Q: What does r2SCANh give for Sr$_{3}$Ga$_{2}$As$_{4}$ in C2/c, no. 15?
A: The magnetic moment is 0.00 μB per formula unit.

Task: estimate the r²SCAN result for RbY(SeO3)Cl2 in P-1.
Answer: magnetic moment 0.00 μB per formula unit

Q: What does r2SCAN+U give for Na7Mn2Cl8F3 in Cmcm?
A: The magnetic moment is 0.00 μB per formula unit.

Q: What does r²SCAN give for Ca$_{2}$MgGe$_{2}$ in P4/mbm, no. 127?
A: The magnetic moment is 0.42 μB per formula unit.

Q: What does PW91 give for Mn2SeTe in P-4m2 (remark: not the ground state)?
A: The magnetic moment is 9.67 μB per formula unit.

Q: What does PBEsol give for HfRhGe in P$\bar{6}$2m, no. 189?
A: The magnetic moment is 0.00 μB per formula unit.

Task: estimate the r²SCAN result for ZrNb$_{2}$ in P$\bar{3}$m1, no. 164.
Answer: magnetic moment 0.00 μB per formula unit

Q: What does r2SCAN+rVV10 give for Nb$_{3}$Ge$_{2}$ in P4/mbm, no. 127?
A: The magnetic moment is 0.00 μB per formula unit.

Task: estimate the r²SCAN result for KLaRu$_{2}$Se$_{6}$ in P4/mmm, no. 123 (remark: another spin order may be lower).
Answer: magnetic moment 3.66 μB per formula unit

Task: estimate the PBEsol result for CaPuO$_{4}$ in R$\bar{3}$m, no. 166.
Answer: magnetic moment 2.00 μB per formula unit

Q: What does PBE give for Li$_{8}$MgGe in R3m, no. 160?
A: The magnetic moment is 0.00 μB per formula unit.

Q: What does r2SCAN+rVV10 give for DyCoSn in Pnma, no. 62 (remark: 4f moments left out)?
A: The magnetic moment is 0.00 μB per formula unit.

Task: estimate the r²SCAN result for HgReF$_{6}$ in R$\bar{3}$, no. 148 (remark: other calculations of this phase find no net moment).
Answer: magnetic moment 1.00 μB per formula unit

Q: What does r²SCAN give for SrCaZnBiAs in Cmc2$_{1}$, no. 36?
A: The magnetic moment is 0.00 μB per formula unit.

Task: estimate the r²SCAN result for Na$_{2}$NiVF$_{7}$ in Imma, no. 74.
Answer: magnetic moment 0.00 μB per formula unit

Task: estimate the r2SCAN+rVV10 result for Li$_{2}$Y$_{2}$Ge$_{2}$Mo$_{9}$O$_{24}$ in P3m1, no. 156 (remark: the magnetic order is undecided).
Answer: magnetic moment 0.00 μB per formula unit